Formula & Symmetry & Method & Remark & Magnetic moment [μB/formula unit] \\
\hline
Al$_4$AuCuCo$_4$Ir$_2$Mn$_4$ & I$\bar{4}$2m & TASK & another spin order may be lower & 20.21 \\
PdRb$_6$Ge$_4$Cl$_{24}$ & C2/m & r2SCAN & - & 0.00 \\
CrCa$_2$SbO$_6$ & P2$_1$/c & r2SCAN & - & 3.0 \\
IrTeBr & F-43m & r2SCAN+rVV10 & - & 0.00 \\
EuNO$_5$H$_2$ & P2$_1$ & r2SCAN+rVV10 & - & 0.00 \\
corundum-type V2O3 & R-3c & revTPSS & in its own antiferromagnetic order & 0.00 \\
Ga$_2$NH$_2$F$_5$ & C2 & r2SCAN & - & 0.00 \\
CoFe$_2$Cu$_3$ & Pm & mTASK & another spin order may be lower & 7.71 \\
Cs2RbPuO5 & Immm & r2SCAN+U & - & 0.00 \\
CsB$_4$O$_6$ & P$\bar{3}$ & r2SCAN & - & 0.00 \\
PuCu$_3$Se$_3$ & R$\bar{3}$ & r2SCAN & - & 0.00 \\
VTi$_2$HfS$_8$ & P2/m & r2SCAN & another spin order may be lower & 1.01 \\
BaAg2Bi2 & P4/nmm & r2SCAN+rVV10 & - & 0.00 \\
LiMgMn2Ni4 & P4/mmm & r2SCAN & - & 9.26 \\
PdYAs & P6$_3$/mmc & r2SCAN & - & 0.00 \\
TcCCl$_7$ & P$\bar{1}$ & r2SCAN+rVV10 & - & 0.00 \\